When Sr4GeAs4 [P42/nmc] is calculated with r2SCAN+rVV10, the nearest neighbours (Ge–As) is 2.46 Å and the nearest neighbours (Sr–Ge) is 3.15 Å.

We ran r2SCAN on topaz-type Al2GeO4F2 and found that its nearest neighbours (Ge–O) is 1.75 Å and its nearest neighbours (Al–F) is 1.82 Å.

When cubic Ra2CeIrO6 [Fm-3m] is calculated with r2SCAN, the nearest neighbours (Ir–O) is 2.01 Å, the nearest neighbours (Ce–O) is 2.24 Å and the nearest neighbours (Ra–O) is 3.01 Å.

When cubic Rh12GaB6 [Im-3] is calculated with r2SCAN, the nearest neighbours (B–B) is 1.82 Å, the nearest neighbours (Rh–B) is 2.09 Å and the nearest neighbours (Rh–Ga) is 2.71 Å.

When C16H14O7 [P-1] is calculated with r2SCAN+rVV10, the nearest neighbours (C–H) is 1.08 Å, the nearest neighbours (C–O) is 1.21 Å and the nearest neighbours (C–C) is 1.37 Å.

When Ir2FeAl [P4/mmm] is calculated with r2SCAN, the nearest neighbours (Ir–Al) is 2.59 Å and the nearest neighbours (Ir–Fe) is 2.61 Å.

We ran r2SCAN+rVV10 on monoclinic Bi4Te5Se [C2/m] and found that its nearest neighbours (Bi–Te) is 2.87 Å and its nearest neighbours (Bi–Se) is 3.06 Å.

We ran r2SCAN on tetragonal ZrCuSi2 [I4/mmm] and found that its nearest neighbours (Cu–Si) is 2.38 Å, its nearest neighbours (Si–Si) is 2.63 Å and its nearest neighbours (Zr–Si) is 2.78 Å.